DFT results

compound; symmetry; functional; result
rhombohedral CdCsS3Sc; R3m; r²SCAN; volume of the conventional unit cell (hexagonal axes, Z = 3) 464.8 Å³
tetragonal HgPtTi; P4/nmm; PBEsol; "volume of the conventional unit cell 103.6 Å³; number of atoms in the cell 6"